Within r2SCAN, TaCo2 (I4/mmm) is found to have a net moment of 1.0 μB/atom. Fm-3m NbN(100) on Fm-3m K2O(111) was studied in r2SCAN+rVV10, where its shortest distance across equals 3.04 Å and its interface dipole equals 1.20 eV. Within r2SCAN, NaMg2NpO6 (R3) is found to have an energy above hull of 93 meV/atom, a cohesive energy of 5.25 eV/atom, a density of 5.54 g/cm³ and a formation energy with spin-orbit coupling of -2.703 eV/atom. K2MgHfTe4 (P2/m) was studied in r2SCAN+rVV10, where its energy of formation equals -1.1 eV/atom. Within LDA, K2AgSb (Cmcm) (-2.25% uniaxial strain along [100], other dimensions held) is found to have an energy relative to the unstrained cell of 2.367 meV/atom and a uniaxial stress, positive in tension of -1.083 GPa. ScPdCuSn (F-43m) was studied in r2SCAN, where its mean Bader basin volume (Sc) equals 10.8 Å³, its mean Bader basin volume (Pd) equals 20.5 Å³, its mean Bader basin volume (Cu) equals 15.6 Å³ and its mean Bader basin volume (Sn) equals 20.7 Å³. Within PET-OMAD-S (machine-learned potential), Ir3TeS (R3) is found to have a volume of 18 Å³/atom. Within r2SCAN, BaSi(PO4)2 (C2/m) is found to have an isochoric specific heat at 298 K of 0.521 J/(g K). Y4AgIn (P4/mmm) was studied in r2SCAN, where its elastic constant (C11) equals 90.5 GPa, its elastic constant (C12) equals 30.4 GPa, its elastic constant (C13) equals 46.5 GPa, its elastic constant (C33) equals 66.3 GPa, its elastic constant (C44) equals 42.2 GPa and its elastic constant (C66) equals 30.2 GPa. Within LAK, PtPdSi (F-43m) (remark: doubtful: it includes the strain energy of another functional's geometry) is found to have an energy relative to the Pnma structure of 39.86 meV/atom. Within r2SCAN, La4PdAu (P4/mcc) is found to have a shear modulus of 14.2 GPa, a Young's modulus of 38.9 GPa, a Poisson ratio of 0.37, a density of 7.85 g/cm³, a hydrostatic bulk modulus of 47.8 GPa and a universal anisotropy index of 0.20. TlSbF6 (thallium(I) hexafluoroantimonate) (R-3m) (C2/m starting geometry) was studied in HSE06+BSE, where its binding energy of the lowest direct exciton equals 2.789 eV, its energy of the lowest bright exciton equals 4.044 eV and its refractive index at 589 nm with excitons equals 1.713. Within r2SCANh, Ag8Ga7AlSe8S8 (P1) is found to have an energy of formation of -0.7 eV/atom. Within r2SCAN+rVV10 with HSE06 band edges, the point defect H_i in BaAg2SnSeS3 (P1) (in the growth environment that most promotes this defect) is found to have a formation energy with Fermi level at valence band top (charge +1) of 1.39 eV, a formation energy with Fermi level at valence band top (charge 0) of 2.01 eV and a formation energy with Fermi level at valence band top (charge -1) of 2.12 eV. AgZnGaF6 (P-31c) was studied in r2SCAN, where its field gradient Vzz (Ag) equals -1.16 ×10²¹ V/m², its field gradient's asymmetry (Ag) equals 0.00, its field gradient Vzz (Zn) equals 2.01 ×10²¹ V/m², its field gradient's asymmetry (Zn) equals 0.00, its quadrupole coupling size (Zn) equals 5.93 MHz and its highest NQR line (Zn) equals 1.78 MHz. Within r2SCAN+rVV10, CuTa2F12 (P-1) is found to have a net moment of 0.1 μB/atom. Within r2SCAN, TiTaFeCo (F-43m) (-3% biaxial strain in the (001) plane, other dimensions held) is found to have a net moment of 0.5 μB/atom. KSrSiTe3 (C2/m) was studied in evGW0, where its calculated band gap equals 3.7 eV. Ag2HgSnTe4 (I-42m) (face: (1 0 2)) was studied in r2SCAN+rVV10, where its surface energy of the lowest termination of (102) equals 0.38 J/m². LiCaTlSn (F-43m) was studied in r2SCAN (remark: doubtful: the gap is so narrow that the bands may be crossed or inverted), where its calculated band gap equals 0.1 eV. Within r2SCAN+rVV10 with HSE06 band edges, Pm-3m ScF3(110) on P21/m ZrS3(001) is found to have a valence offset (film less substrate) of -6.49 eV and a conduction offset (film less substrate) of 0.33 eV. Within r2SCAN+rVV10, K3Y3NpS8 (R-3m) is found to have a volume of 27 Å³/atom. Within r2SCAN+U, orthorhombic NdCoO3 (Pnma) is found to have a hole Frohlich coupling of 2.58, a hole polaron binding of 168 meV, a hole polaron mass of 6.3 m_e and a mean longitudinal polar phonon of 63 meV. Within r2SCAN+rVV10, KCdSb (P63/mmc) is found to have an energy of formation of -0.5 eV/atom. amorphous Hf0.95Nb0.05O2.025 was studied in r2SCAN+rVV10 (remark: a learned potential made the glass), where its electronic dielectric constant equals 4.55 and its static dielectric constant equals 20.3. Within r2SCAN+rVV10, La3AgO (Cmcm) is found to have a field gradient Vzz (Ag) of 5.61 ×10²¹ V/m², a field gradient's asymmetry (Ag) of 0.47, a field gradient Vzz (O) of -0.32 ×10²¹ V/m², a field gradient's asymmetry (O) of 0.15, a quadrupole coupling size (O) of 0.200 MHz and a highest NQR line (O) of 0.060 MHz. Within SCAN0, Cd4ZnSe5 (I-4) (biaxially strained by -1.2% in the (001) plane) is found to have a calculated smallest direct gap of 2.407 eV. Within r2SCAN + SOC, conduction electrons in CuScSeS (C2/m) (remark: The undoped crystal's own electrons and holes change the coefficient by 10 μV/K or more up to 10¹⁸ per cm³ at 900 K, and the second set's often at heavier doping and lower temperature too. Those values hang on the gap, and on giving electrons and holes the same relaxation time. r2SCAN usually makes a gap too narrow. HSE06 gives these bands a gap of 1.63 eV) is found to have a Seebeck coefficient at 300 K (doping 1e+18 per cm³) of -608 μV/K, a Seebeck coefficient at 300 K (doping 1e+19 per cm³) of -410 μV/K, a Seebeck coefficient at 300 K (doping 1e+20 per cm³) of -213 μV/K and a Seebeck coefficient at 300 K (doping 1e+21 per cm³) of -60 μV/K. Within r2SCAN+D3(BJ), MgIn2S4 (P63mc) (+0.5% uniaxial strain along [1-100]) is found to have a mean transverse strain of -0.200 %. Within PBEsol, Fe7InN2 (Fm-3m) is found to have a volume of 11 Å³/atom. Bi2Nb3Te5 (I-43m) (temperature: 600, bands: hse06, carriers: holes, doping: 19) was studied in phonons at Γ and the response to a field (r2SCAN+rVV10), where its static permittivity, as AMSET was given it equals 27.8 and its polar phonon's effective energy equals 19 meV. Within r2SCAN, AgZnAl (Imm2) is found to have an absorption of a small sphere in water (400 to 700 nm) of 9.7 μm²/μm³ and an absorption of a small sphere in water (700 to 1350 nm) of 2.2 μm²/μm³.